## Au2AgIn (P3m1, trigonal)
GGA-PBEsol results
conventional cell volume: 72.62 Å³
number of formula units Z: 1

## PbGeCTe (P3m1)
DFT-LDA results
volume of the unit cell: 82.15 Å³
number of atoms in the cell: 4

## Fe2Ni3 (Immm, orthorhombic)
PET-OMat-S (machine-learned potential) results
cell volume: 111.4 Å³
number of atoms in the cell: 10

## Mg2WRh3 (P4/mmm, tetragonal)
WC results
conventional cell volume (Z = 1): 88.68 Å³

## ordered LiBSe1.5S0.5 (C2, monoclinic)
GGA-PBEsol results
conventional cell volume (16 atoms): 265.9 Å³

## CuAlI4 (I-4, tetragonal)
GGA-PBE results
unit-cell volume (Z = 2): 494.0 Å³
volume per atom: 41.17 Å³

## In2SnSTe2 (P3m1, trigonal)
SG4 results
cell volume: 161.0 Å³
number of atoms in the cell: 6

## Ti3VC2N2 (Cmmm, orthorhombic)
r²SCAN results
unit cell volume: 151.8 Å³
number of formula units Z: 2

## KAu8Ga14 (I4mm)
r2SCAN+rVV10 results
unit-cell volume (46 atoms): 881.8 Å³
volume per atom: 19.17 Å³

## Cd3Zn3S2Se4 (P3m1, trigonal)
r2SCAN+D3(BJ)-ATM results
unit cell volume (Z = 1): 291.3 Å³

## Ta12Os4PdSe2 (I4/mmm, tetragonal)
r2SCAN+rVV10 results
conventional cell volume (38 atoms): 655.9 Å³

## CsLaMgF6 (F-43m)
HSE results
unit cell volume: 669.6 Å³
number of formula units Z: 4
volume per atom: 18.60 Å³

## ScTiAl6 (Fm-3m, cubic)
r²SCAN results
unit-cell volume: 519.7 Å³
number of formula units Z: 4

## As2O3 (P2_1, monoclinic)
r2SCAN+D4 results
conventional cell volume: 172.8 Å³
number of formula units Z: 2

## LaB12 (Fm-3m, cubic)
GGA-PBE results
cell volume (Z = 4): 442.6 Å³

## MoP5 (P21/m)
r²SCAN results
unit cell volume: 214.0 Å³
number of formula units Z: 2
volume per atom: 17.83 Å³

## Cd3PbF8 (Pm-3m, cubic)
GGA-PBEsol results
volume of the conventional unit cell (Z = 1): 167.9 Å³

## Mo5RhAl2 (P-4m2, tetragonal)
r²SCAN results
volume of the conventional unit cell: 120.0 Å³
number of formula units Z: 1

## KZnPd2F8 (P-1, triclinic)
r²SCAN results
unit-cell volume (12 atoms): 175.8 Å³

## bismutocolumbite (BiNbO4)
r²SCAN results
cell volume V (Z = 4): 335.8 Å³
volume per atom: 13.99 Å³

## NbMoIr3Co3 (Amm2)
PET-OMat-S (machine-learned potential) results
unit cell volume: 217.6 Å³
number of formula units Z: 2

## V2FeRuAs2 (Pm, monoclinic)
r²SCAN results
unit-cell volume (Z = 4): 353.3 Å³

## Ba5Ta4O15 (R-3m, rhombohedral)
HSE results
volume of the conventional unit cell (hexagonal axes): 1071 Å³
number of formula units Z: 3

## MgScCu3Ag (R3m, rhombohedral)
r2SCAN+SOC results
unit cell volume (hexagonal axes, 18 atoms): 279.0 Å³